{"formula": "Y₂Al₂Sn₃", "sg": "C2/m", "xc": "DFT (r2SCAN)", "orientationally averaged coefficient of linear thermal expansion αL at room temperature from fully quasiharmonic r²SCAN calculations [10⁻⁶/K]": 13.2, "absolute ratio of negative- to positive-Grüneisen mode contributions to thermal expansion at room temperature, calculated with r²SCAN [%]": 0.00}
{"formula": "cubic zinc sulfide", "xc": "r2SCAN+rVV10", "orientationally averaged coefficient of linear thermal expansion αL at room temperature from fully quasiharmonic r²SCAN calculations [10⁻⁶/K]": 6.7, "absolute ratio of negative- to positive-Grüneisen mode contributions to thermal expansion at room temperature, calculated with r²SCAN [%]": 12, "measured": "linear thermal expansion coefficient = 7 10⁻⁶/K (300 K, multispectral grade)"}